First-principles data

When the (100) surface of Na2Tl5Ag3Mg2Hg2S14 in C222 is calculated with r²SCAN (remark: may be polar), the surface energy is 0.73 J/m². When tetragonal BaNi6As2 in No. 123 is calculated with r²SCAN, the electron occupation of the 5p subshell per barium atom is 6.0, the occupied Ba 5p band center relative to the Fermi level is -13.90 eV, the electron occupation of the 3d subshell per nickel atom is 8.9, the occupied Ni 3d band center relative to the Fermi level is -1.89 eV, the electron occupation of the 4s subshell per arsenic atom is 1.7 and the occupied As 4s band center relative to the Fermi level is -11.61 eV. When VCr6Mn2 in C2/m is calculated with r²SCAN, the V 3d partial density of states at the Fermi level per eV per V atom is 0.71, the Cr 3d partial density of states at the Fermi level per eV per Cr atom is 0.48 and the Mn 3d partial density of states at the Fermi level per eV per Mn atom is 0.49. When monoclinic Bi4Ta3O14 in No. 15 is calculated with HSE, the computed Eg (one spin channel) is 4.37 eV. When trigonal LaY2Se3 in No. 164 is calculated with r2SCAN+rVV10, the visible light transmittance of a 10 nm film is 74 %, the width of the energy range where the principal components of Re ε differ in sign is 0.00 eV and the mean interband ε″ (800–2500 nm) is 4.5. When beta-CoSn3 is calculated with r²SCAN, the N(EF) with SOC is 0.30 per eV per atom. We ran r2SCAN+rVV10 on monoclinic Bi2NbO5 in No. 10 and found that its net spin moment is 0.00 Bohr magnetons per atom. When tetragonal Cs4RbCuO2Te in No. 123 (under +2.25% shear between [110] and [001]) is calculated with GGA-PBEsol, the computed band gap Eg is 0.74 eV. When cubic Pt2CuZn in No. 225 is calculated with r²SCAN, the unscreened Drude plasma energy is 5.92 eV, the lowest plasmon excitation energy is 17.69 eV, the localized surface plasmon resonance quality factor −ε1/ε2 at 633 nm is 0.23, the solar absorptance of an opaque sample is 38 %, the visible light transmittance of a 10 nm film is 23 % and the mean interband ε″ (800–2500 nm) is 27. We ran Boltzmann equation in r2SCAN on monoclinic LiGd2RuO6 in No. 14 and found that its coherence fraction κC/(κP + κC) at 300 K from r2SCAN BTE calculations is 10.11 % and its average phonon linewidth-to-frequency ratio at 300 K from the Boltzmann transport equation with r2SCAN is 3.07 %. When monoclinic LiTl3Cl6 in No. 14 is calculated with HSE, the computed band gap Eg is 2.50 eV. When orthorhombic TiTaW3 in No. 42 is calculated with r²SCAN, the average volume per atom is 16.4 Å^3/atom. We ran HISS on the (100) surface of CaAl2Se4 in I422 (7.4 Å film) and found that its surface electron affinity χ is 2.94 eV. When rhombohedral Be2CdZn2Se5 in No. 160 is calculated with SevenNet-l3i5 (machine-learned potential), the G_VRH is 23.06 GPa, the Young's modulus (Voigt–Reuss–Hill average) is 61.00 GPa, the elastic constant C11 is 86.03 GPa, the elastic constant C12 is 38.93 GPa, the elastic constant C13 is 36.88 GPa and the elastic constant C33 is 124.2 GPa. When monoclinic K2SrNpS4 in No. 10 is calculated with r2SCAN+rVV10, the me* (DOS) is 8.5 m0, the effective density of states at the conduction band edge at 300 K is 6.2e+20 cm⁻³, the separation between the lowest conduction band and the next one of the same spin is 0.00 eV, the energy offset to the CBM of the other spin channel is 0.94 eV, the hole effective mass mh* is 2.3 m0 and the hole DOS effective mass is 2.5 m0. When monoclinic SrAgZnF6 in No. 15 is calculated with r2SCAN shifted to the HSE06 gap, the E_onset (direct absorption, α = 1/μm) is 2.96 eV, the computed absorption onset relative to the band gap is 0.04 eV, the E_onset (direct absorption, α = 10/μm) is 3.64 eV, the α_dir(589 nm) is 0.00 per μm and the ideal PCE at 0.5 μm absorber thickness (direct transitions only) is 2.6 %. When hexagonal Ta2Co3Si (10-10) in No. 194 (film 8.3 angstroms in thickness) is calculated with r²SCAN, the WF is 4.54 eV. When Cs4WO5 in I4 is calculated with MGGAC, the CBM effective mass is 0.61 m0. When trigonal BaMg2Sb2 (10-11) in No. 164 (terminated by Mg over Sb) is calculated with r2SCAN+rVV10, the isotropic part of the surface stress tensor (positive for tension) is 0.2 N/m. We ran SCAN+rVV10 on rhombohedral Zr3O in No. 167 (under uniaxial strain of +1.5% in the [11-20] direction) and found that its N(E) within ~0.2 eV of EF is 0.403 states/eV per atom. We ran r²SCAN on Y3ScO6 in Ia-3 and found that its frequency of the most intense IR-active phonon is 352 cm^-1, its integrated molar absorption coefficient of the strongest IR band is 2611 km/mol, its total infrared absorption intensity is 9020 km/mol and its maximum polar-mode LO frequency ωLO is 634 cm^-1. When trigonal HfVI6 in No. 162 is calculated with r2SCAN+U+rVV10 shifted to the HSE06 gap, the computed absorption onset relative to the band gap is 0.03 eV, the E_onset (direct absorption, α = 10/μm) is 2.58 eV, the α_dir(589 nm) is 0.00 per μm and the ideal PCE at 0.5 μm absorber thickness (direct transitions only) is 11.4 %. When orthorhombic calcium scandate (CaSc2O4) in No. 63 is calculated with r²SCAN, the distance to the convex hull is 16 meV/atom, the energy of cohesion is 6.75 eV atom⁻¹ and the mass per unit volume is 3.89 g/cc. In the lab, CaSc2O4 (Pnma) shows a density of 3.89 g/cm³. When tetragonal Ti4SnSb2 in No. 122 is calculated with r²SCAN, the bulk modulus B is 70.6 GPa. We ran CCSD(T) embedded in RPA+ on a neutral I vacancy in KI (rock-salt, charge 0, unpaired electrons: 1) (remark: this method missed its lab check) and found that its formation energy with respect to 1/2 I2 in the gas phase is 4.26 eV. We ran DFT-LDA on MgSnBr6 in R-3 (+1.5% biaxial strain in the (0001) plane) and found that its average volume per atom is 27.0 Å^3/atom. When Nd2CoGe2 in C2/m is calculated with r²SCAN (remark: metallic, and in good metals electrons carry most of the heat), the ratio of bulk modulus to shear modulus is 1.46, the speed of longitudinal sound waves is 4.24 km/s, the shear wave velocity is 2.54 km/s, the mean acoustic wave velocity is 2.81 km/s, the θ_Debye is 299 K and the κph,min is 0.66 W/(m·K). We ran rVV10 on cubic Sr3CaCl8 in No. 221 and found that its longitudinal sound velocity vl (polycrystalline) is 4.482 km/s, its aggregate shear-wave velocity VS is 2.183 km/s and its Debye temperature from elastic constants is 241.9 K. We ran r²SCAN on rhombohedral CaPbIn2O6 in No. 146 and found that its zz component of the Ca electric-field-gradient tensor in its principal axis system is 2.50 ×10²¹ V/m², its ηQ(Ca) is 0.00, its magnitude of e²qQ/h at the Ca site is 2.46 MHz, its frequency of the uppermost Ca NQR line is 0.528 MHz, its zz component of the Pb electric-field-gradient tensor in its principal axis system is 7.32 ×10²¹ V/m² and its ηQ(Pb) is 0.00. When orthorhombic NaCoC in No. 64 is calculated with r²SCAN, the maximum local moment m_max is 0.55 μ_B, the magnetization is 0.00 T, the absolute value of the spin polarization at EF is 0.00 % and the E(lowest non-FM order) − E(FM) is -21.3 meV per magnetic atom. When InSbCl6 in P3 is calculated with r2SCAN+rVV10, the computed lowest direct energy gap with spin–orbit effects is 3.19 eV. When orthorhombic ErAu in No. 63 is calculated with r²SCAN, the E_form is -1.00 eV atom⁻¹.